Computed values

r²SCAN+rVV10 run on Fd-3m Mg2GeO4(111) on Pnna BiNbO4(010) finished: W_sep = 2.07 J m⁻², minimum interfacial distance = 1.91 Å, interface dipole potential = -0.882 eV
r²SCAN+rVV10 run on CaHCl(001) deposited on BiOI(001) finished: W_sep = 0.316 J m⁻², minimum interfacial distance = 3.68 Å, interface dipole potential = 0.365 eV
r²SCAN+rVV10 run on Al(111) deposited on YbHg(110) finished: W_sep = 1.75 J m⁻², minimum interfacial distance = 2.72 Å, work function of Al minus that of YbHg = 0.687 eV
r²SCAN+rVV10 run on Cr(100) deposited on YCuO2(11-20) (remark: this method failed a lab check: work of separation) finished: W_sep = 1.82 J m⁻²
r²SCAN+rVV10 run on CuAl2(101) deposited on MgO(100) (remark: this method failed a lab check: work of separation) finished: W_sep = 0.72 J m⁻²
r²SCAN+rVV10 run on BaSnO3(100) deposited on Ba3TiS5(001) finished: W_sep = 1.25 J m⁻², minimum interfacial distance = 2.33 Å, interface dipole potential = 0.828 eV
r²SCAN+rVV10 run on Pm-3m BaSnO3(100) on P4/nmm BaHfN2(001) finished: W_sep = 3.44 J m⁻², minimum interfacial distance = 2.15 Å, interface dipole potential = 2.71 eV
r²SCAN+rVV10 run on LaRh2(111) deposited on Ga4GeO8(20-1) (remark: this method failed a lab check: work of separation) finished: W_sep = 1.47 J m⁻²
r²SCAN+rVV10 run on ThNi2(10-11) deposited on cubic GaN(110) (remark: this method failed a lab check: work of separation) finished: W_sep = 2.59 J m⁻²
r²SCAN+rVV10 run on P63/mmc MoSe2(0001) on P42/mnm MgF2(101) finished: W_sep = 0.278 J m⁻², minimum interfacial distance = 3.10 Å, interface dipole potential = -0.0167 eV
r²SCAN+rVV10 run on Im-3m Ra(100) on I4/mmm ZrAl3(001) finished: W_sep = 1.10 J m⁻², minimum interfacial distance = 3.25 Å, work function of Ra minus that of ZrAl3 = -1.96 eV
r²SCAN+rVV10 run on I-42m Cu2HgGeS4(001) on P21/c Bi2O3(10-1) finished: W_sep = 0.480 J m⁻², minimum interfacial distance = 1.95 Å, interface dipole potential = 0.885 eV
r²SCAN+rVV10 run on HgIn(11-20) deposited on NbO(100) finished: W_sep = 2.44 J m⁻², minimum interfacial distance = 2.84 Å, work function of HgIn minus that of NbO = 0.61 eV
r²SCAN+rVV10 run on hexagonal La(0001) deposited on BeSiN2(100) (remark: this method failed a lab check: work of separation) finished: W_sep = 2.68 J m⁻²
r²SCAN+rVV10 run on Fm-3m Cu(111) on P-3m1 MgBr2(0001) (remark: this method failed a lab check: work of separation) finished: W_sep = 0.308 J m⁻²
r²SCAN+rVV10 run on CuAu(101)/Ta-terminated TaN(0001) (tungsten carbide structure) interface finished: W_sep = 4.43 J m⁻², W_adh (upper limit 2 × metal surface energy) = 2.81 J m⁻², wetting angle = 0 degrees, interfacial distance = 2.23 Å
r²SCAN+rVV10 run on Mo2N(100) deposited on cubic ZnS(110) (remark: this method failed a lab check: work of separation) finished: W_sep = 1.35 J m⁻²
r²SCAN+rVV10 run on Fm-3m Ca(111) on I41md NbP(101), fit 2 finished: W_sep = 2.97 J m⁻², minimum interfacial distance = 2.65 Å, work function of Ca minus that of NbP = -2.36 eV
r²SCAN+rVV10 run on R-3 Pd20Te7(01-12) on Cmcm LaRh(010) finished: W_sep = 2.38 J m⁻², minimum interfacial distance = 2.65 Å, work function of Pd20Te7 minus that of LaRh = 1.94 eV
r²SCAN+rVV10 run on P63/mmc Cd(0001) on P63/mmc PdTe(10-10) finished: W_sep = 1.01 J m⁻², minimum interfacial distance = 2.68 Å, work function of Cd minus that of PdTe = -1.05 eV
r²SCAN+rVV10 run on Pm-3m YAg(110) on Pbcn MgTe2O5(001) (remark: this method failed a lab check: work of separation) finished: W_sep = 4.06 J m⁻²
r²SCAN+rVV10 run on P63/mmc Mg(0001) on I-42d CuGaTe2(103) (remark: this method failed a lab check: work of separation) finished: W_sep = 1.00 J m⁻²
r²SCAN+rVV10 run on Al(110) deposited on MnSb(10-10), fit 2 finished: W_sep = 1.47 J m⁻², minimum interfacial distance = 2.69 Å, work function of Al minus that of MnSb = -0.378 eV
r²SCAN+rVV10 run on Ag3PSe4(110) deposited on TiS3(101) finished: W_sep = 0.375 J m⁻², minimum interfacial distance = 2.56 Å, interface dipole potential = -0.113 eV
r²SCAN+rVV10 run on Ni(111)/LiTaO3(10−10) (lithium niobate type) interface (remark: this method failed a lab check: a work of adhesion's change between two substrates) finished: W_sep = 1.36 J m⁻², W_adh (upper limit 2 × metal surface energy) = 1.36 J m⁻², wetting angle = 117 degrees
r²SCAN+rVV10 run on hexagonal BN(0001) deposited on ThSe2(001) finished: W_sep = 0.334 J m⁻², minimum interfacial distance = 3.19 Å, interface dipole potential = -0.881 eV
r²SCAN+rVV10 run on Pa(110) deposited on Sm(0001) finished: W_sep = 2.43 J m⁻², minimum interfacial distance = 3.10 Å, work function of Pa minus that of Sm = 0.37 eV
r²SCAN+rVV10 run on LaZn5(10-10) deposited on Hf3AlN(001) finished: W_sep = 2.94 J m⁻², minimum interfacial distance = 2.41 Å, work function of LaZn5 minus that of Hf3AlN = 0.180 eV
r²SCAN+rVV10 run on InN(0001)A deposited on Cs2ZrCl6(111) finished: W_sep = 0.779 J m⁻², minimum interfacial distance = 2.83 Å
r²SCAN+rVV10 run on AlGa3N4(010) [wurtzite (11-20)] deposited on ZnSe(110) finished: W_sep = 0.761 J m⁻², minimum interfacial distance = 2.01 Å, interface dipole potential = -0.0779 eV
r²SCAN+rVV10 run on Fm-3m Al(111) on R-3 ZnSnF6(01-12) (remark: this method failed a lab check: work of separation) finished: W_sep = 0.51 J m⁻²
r²SCAN+rVV10 run on In(101)/Y2SiO5(001) (X2 oxyorthosilicate type) interface (remark: this method failed a lab check: a work of adhesion's change between two substrates) finished: W_sep = 0.770 J m⁻², W_adh (upper limit 2 × metal surface energy) = 0.774 J m⁻², wetting angle = 60.2 degrees